Calculated properties

r2SCAN meta-GGA predicts that Nb₂PtN (space group Cmcm, #63) has a reflectivity for light of wavelength 450 nm of 56 %, a reflectivity for light of wavelength 550 nm of 58 %, a reflectivity for light of wavelength 633 nm of 59 % and a reflectivity for light of wavelength 650 nm of 59 %.

r2SCAN meta-GGA gives BaSrZn₂In₂ (space group P3̄m1, #164) a reflectivity for light of wavelength 450 nm of 41 %, a reflectivity for light of wavelength 550 nm of 53 %, a reflectivity for light of wavelength 633 nm of 64 % and a reflectivity for light of wavelength 650 nm of 64 %.

r2SCAN meta-GGA predicts that Ca₂IrZn₇ (space group P4̄m2, #115) has a reflectivity for light of wavelength 450 nm of 61 %, a reflectivity for light of wavelength 550 nm of 70 %, a reflectivity for light of wavelength 633 nm of 72 % and a reflectivity for light of wavelength 650 nm of 73 %.

r2SCAN meta-GGA gives Zr3Ni (space group P4/mmm) a reflectivity for light of wavelength 450 nm of 52 %, a reflectivity for light of wavelength 550 nm of 62 %, a reflectivity for light of wavelength 633 nm of 66 % and a reflectivity for light of wavelength 650 nm of 66 %.

r2SCAN meta-GGA gives silver(I) telluride (Ag₂Te) (space group P2₁2₁2₁, #19) a reflectivity for light of wavelength 450 nm of 44 %, a reflectivity for light of wavelength 550 nm of 46 %, a reflectivity for light of wavelength 633 nm of 47 % and a reflectivity for light of wavelength 650 nm of 47 %.

r2SCAN+rVV10 gives Ca5Ag2N2 (space group C2/m) a reflectivity for light of wavelength 450 nm of 45 %, a reflectivity for light of wavelength 550 nm of 46 %, a reflectivity for light of wavelength 633 nm of 44 % and a reflectivity for light of wavelength 650 nm of 43 %.

r2SCAN meta-GGA gives LiCa₂Pd₃ (space group R3̄m, #166) a reflectivity for light of wavelength 450 nm of 49 %, a reflectivity for light of wavelength 550 nm of 50 %, a reflectivity for light of wavelength 633 nm of 49 % and a reflectivity for light of wavelength 650 nm of 49 %.

r2SCAN meta-GGA gives η-carbide-type Ti₄Ni₂O a reflectivity for light of wavelength 450 nm of 53 %, a reflectivity for light of wavelength 550 nm of 49 %, a reflectivity for light of wavelength 633 nm of 49 % and a reflectivity for light of wavelength 650 nm of 49 %.

r2SCAN+rVV10 predicts that RbTlSb (space group C2/m, #12) has a reflectivity for light of wavelength 450 nm of 44 %, a reflectivity for light of wavelength 550 nm of 40 %, a reflectivity for light of wavelength 633 nm of 40 % and a reflectivity for light of wavelength 650 nm of 39 %.

r2SCAN meta-GGA gives LaGdS₂ (space group R3̄m, #166) a reflectivity for light of wavelength 450 nm of 29 %, a reflectivity for light of wavelength 550 nm of 42 %, a reflectivity for light of wavelength 633 nm of 67 % and a reflectivity for light of wavelength 650 nm of 70 %.

r2SCAN meta-GGA gives Mg₂Ni₁₂P₇ (space group P6̄, #174) a reflectivity for light of wavelength 450 nm of 42 %, a reflectivity for light of wavelength 550 nm of 50 %, a reflectivity for light of wavelength 633 nm of 52 % and a reflectivity for light of wavelength 650 nm of 53 %.

r2SCAN meta-GGA predicts that La₃Cu₃Al (space group Cmcm, #63) has a reflectivity for light of wavelength 450 nm of 56 %, a reflectivity for light of wavelength 550 nm of 65 %, a reflectivity for light of wavelength 633 nm of 63 % and a reflectivity for light of wavelength 650 nm of 64 %.

r2SCAN meta-GGA predicts that Ag₂CuSn (space group F4̄3m, #216) has a reflectivity for light of wavelength 450 nm of 63 %, a reflectivity for light of wavelength 550 nm of 63 %, a reflectivity for light of wavelength 633 nm of 60 % and a reflectivity for light of wavelength 650 nm of 58 %.

r2SCAN meta-GGA gives Rh₂In₂Ga (space group Immm, #71) a reflectivity for light of wavelength 450 nm of 37 %, a reflectivity for light of wavelength 550 nm of 44 %, a reflectivity for light of wavelength 633 nm of 52 % and a reflectivity for light of wavelength 650 nm of 53 %.

r2SCAN meta-GGA predicts that Pd₅Sb₂ (space group C2/m, #12) has a reflectivity for light of wavelength 450 nm of 48 %, a reflectivity for light of wavelength 550 nm of 53 %, a reflectivity for light of wavelength 633 nm of 55 % and a reflectivity for light of wavelength 650 nm of 56 %.

r2SCAN meta-GGA gives MgHfZr₂C (space group P4/mmm, #123) a reflectivity for light of wavelength 450 nm of 50 %, a reflectivity for light of wavelength 550 nm of 46 %, a reflectivity for light of wavelength 633 nm of 48 % and a reflectivity for light of wavelength 650 nm of 50 %.